Simulation summary

TaWB6 in R3m, rhombohedral was studied in r²SCAN, where its net moment equals 0.00 μB/formula unit.

Within r²SCAN+rVV10, NbO2F in Amm2, orthorhombic is found to have a net moment of 0.00 μB/formula unit.

CdAlBiTe in R3m was studied in r²SCAN+rVV10, where its net moment equals 0.00 μB/formula unit.

Zn3Ta2O8 in C2/c, monoclinic was studied in r²SCAN0, where its net moment equals 0.00 μB/formula unit.

Within r²SCAN, Sr2Ca in I4/mmm, tetragonal is found to have a net moment of 0.55 μB/formula unit.

Gd3Fe3AlGa2 in Amm2, orthorhombic was studied in r²SCAN (remark: another spin order may be lower), where its net moment equals 27.34 μB/formula unit.

Within r²SCAN+rVV10, HfCo2Bi in Fm-3m is found to have a net moment of 2.6 μB/formula unit.

Cu4MnSe4 in I-42m, tetragonal was studied in HSE06, where its net moment equals 3.06 μB/formula unit.